ordered Ba0.5Sr0.5NpO3 [Cmmm] by HSE → computed smallest direct gap 3.31 eV
stannite Ag2CdGeSe4 [I-42m] by HSE → computed smallest direct gap 0.88 eV, mass per unit volume 5.58 g/cm^3, decomposition energy (negative if stable) -2 meV/atom